{"compound": "CaSe2", "space_group": "No. 33", "method": "HSE06", "conventional cell volume [Å³]": 317.5, "number of formula units Z": 4}